Within r2SCAN, Hf4Ir3V [I4/mmm, no. 139] is found to have a mean Hf Bader volume of 13.2 Å³, a mean V Bader volume of 14.1 Å³ and a mean Ir Bader volume of 23.8 Å³.
Within r2SCAN, PuSSe [P21/c, no. 14] is found to have a selenium electric field gradient (V_zz) of 34.8 ×10²¹ V/m², an EFG asymmetry parameter η at the Se site of 0.34, a sulfur electric field gradient (V_zz) of -2.68 ×10²¹ V/m², an EFG asymmetry parameter η at the S site of 0.36, a S NQCC (absolute value) of 4.50 MHz and a frequency of the uppermost S NQR line of 2.30 MHz.
ZrTiCS [P63mc] was studied in r2SCAN, where its L* value equals 71, its colour parameter a* equals -1, its CIE b* equals 8 and its colour coordinate C* (CIELAB) equals 8.
Sc3Mn2PdGe3 [Amm2] was studied in r2SCAN (remark: metallic, and in good metals electrons carry most of the heat), where its Pugh's ductility index (B/G) equals 1.57, its longitudinal elastic wave velocity (v_l) equals 5.61 km s⁻¹, its sound velocity v_T (shear mode) equals 3.29 km s⁻¹, its average elastic wave velocity v_m equals 3.65 km s⁻¹, its Debye characteristic temperature equals 420 K and its minimum lattice thermal conductivity equals 1.0 W/m-K.
CdNa2Pb [F-43m, no. 216] was studied in r2SCAN, where its density of states at the Fermi energy including spin-orbit interaction equals 0.10 per eV per atom.
Within r2SCAN, RbS4Y [P4/nbm, no. 125] (at 300 K) is found to have a median phonon group velocity (heat-carrying modes, κ_max direction) of 1.9 km s⁻¹ and a median lifetime of the phonons responsible for heat conduction along the easiest heat-flow direction of 5.3 ps.
Within PBEsol, B2FeInO6 [R-3, no. 148] (+2% uniaxial strain along [11-20]) (remark: not the ground state) is found to have a max. atomic spin moment m_s of 3.970 μB, a strain energy per atom of 2.944 meV per atom and a uniaxial stress (tension positive) of 4.869 GPa.
Within r2SCAN+U, Cr4O(PO4)2 [P21/c] is found to have a ΔH_f of -2.2 eV per atom.
Within PBEsol+DMFT, PtCo4In [P-6m2] is found to have a highest long-lived on-site d-electron moment in the paramagnetic (PM) phase of 1.049 μB, a maximum short-time (τ = 0) d-shell moment of 1.691 μB and a quasiparticle mass renormalization of 2.598.
Within r2SCAN, LaCuO3 [P4/mbm] is found to have an occupation n_5d per La atom of 1.1, a lanthanum 5d band centre (filled states only, valence band top at zero) of -3.17 eV, an occupation n_4f per La atom of 0.2, a lanthanum 4f band centre (filled states only, valence band top at zero) of -2.16 eV, an occupation n_3d per Cu atom of 8.9 and a copper 3d band centre (filled states only, valence band top at zero) of -3.72 eV.
V2AlC MAX phase [P63/mmc] (-1.5% biaxial strain in the (11-20) plane, other dimensions held) was studied in MACE-MPA-0 (machine-learned potential), where its lowest zone-centre optic mode frequency (negative when imaginary) equals 111.1 1/cm.
Within r2SCAN+rVV10, Br3CuNaTl [P21/m, no. 11] is found to have an atomic volume of 28 A^3/atom.
Ag3CuI4 [I-42m] was studied in r2SCAN+rVV10, where its average phonon frequency of the Ag atoms equals 69 1/cm, its average phonon frequency of the Cu atoms equals 103 1/cm and its average phonon frequency of the I atoms equals 90 1/cm.
Within r2SCAN+rVV10, the (210) surface of MgCd4Se5 [I-4] is found to have a VBM depth below vacuum of 6.1 eV.
Within r2SCAN, the (100) facet of AgCd2GaS4 [Pmn21, no. 31] (S-terminated, with 2 Cd beneath, from the bulk band edges) is found to have a VBM depth below vacuum of 6.1 eV.
Within r2SCAN, a neutral missing Ba atom in BaGe3Ir [P4/nmm, no. 129] is found to have a change in total supercell magnetisation on introducing a vacancy of 0.00 μB.